Computed values

[r2SCAN] orthorhombic Y₇Ni₂TeSe (No. 44), uniaxial [001] strain of +0.5%: unit cell dimension a = 3.854 Å, cell parameter along the b axis = 15.35 Å, c-axis lattice parameter = 9.557 Å, D_calc = 5.559 g cm⁻³, avg. NN distance rNN = 2.899 Å, minimum distance from Se to its nearest neighbors = 3.014 Å
[r2SCAN] tetragonal PrOs₂Si₂ (No. 139): zz component of the Si electric-field-gradient tensor in its principal axis system = 2.75 ×10²¹ V/m², EFG asymmetry parameter η at the Si site = 0.00
[r2SCAN shifted to the HSE06 gap] orthorhombic ZnAlCrS₄ (No. 74): na(589 nm) = 2.73, refractive index nb at 589 nm = 2.78, refractive index for 589 nm light polarised parallel to the c-axis = 2.73
[r2SCAN] LaPd2Zn9 (I41/amd): density of electronic states at εF = 0.46 per eV per atom
[RS-DDH] orthorhombic InAl₃P₂As₂ (No. 25), keeping the GaAl₃P₂As₂ lattice: theoretical VBM–CBM gap = 2.0 eV
[r2SCAN + spin-orbit coupling] orthorhombic YNbRh₂Sb₂ (No. 31), electrons (remark: The undoped crystal's own electrons and holes change the coefficient by 10 μV/K or more up to 10¹⁸ per cm³ at 600 K and up to 10¹⁹ at 900 K, and the second set's often at heavier doping and lower temperature too. Those values hang on the gap, and on giving electrons and holes the same relaxation time. HSE06 gives these bands a gap of 1.07 eV): thermopower S with 1e+18 carriers/cm³ at 600 K = -612 μV K⁻¹, thermopower S with 1e+19 carriers/cm³ at 600 K = -430 μV K⁻¹, thermopower S with 1e+20 carriers/cm³ at 600 K = -241 μV K⁻¹, thermopower S with 1e+21 carriers/cm³ at 600 K = -86 μV K⁻¹
[r2SCAN with HSE06 band edges] dmitryivanovite (monocalcium aluminate), H at an interstitial site, Δμ at the growth limit of lowest defect ΔHf: formation energy E_f of the defect with charge +1 for a Fermi level at the top of the valence band = -2.19 eV, formation energy E_f of the defect with charge 0 for a Fermi level at the top of the valence band = 3.08 eV, formation energy E_f of the defect with charge -1 for a Fermi level at the top of the valence band = 6.48 eV
[HSE06] monoclinic RbCrH₂F₆ (No. 15): theoretical VBM–CBM gap = 5.4 eV
[r2SCAN with HSE06 band edges] InAs (001)–PtAl₂ interface (remark: this method failed its lab check): barrier height ΦBn = -0.49 eV, barrier height ΦBp = 0.74 eV
[r2SCAN+rVV10 with HSE06 band edges] tetragonal AgIn₂PSe₂ (No. 119): p-type limit of EF − EV = 0.44 eV, EC − EF at the n-type dopability limit = -0.16 eV
[LAK] tetragonal LaCoGa₅ (No. 123) (remark: doubtful: it includes the strain energy of another functional's geometry): formation energy = -0.3 eV/atom
[r2SCAN+rVV10] monoclinic RbPuSnTe₃ (No. 11): volume per atom = 39 Å³ per atom